First-principles data

| crystal | space group | theory | result |
|---|---|---|---|
| Rb2PtI2Br4 | I4/mmm | r2SCAN+rVV10 | first-neighbor distance r(Pt–Br) 2.49 angstrom; first-neighbor distance r(Pt–I) 2.67 angstrom; first-neighbor distance r(Rb–Br) 3.76 angstrom |
| Pt4Au5 | I4/mmm | r²SCAN | shortest Pt–Pt distance 2.76 angstrom; shortest Au–Au distance 2.83 angstrom |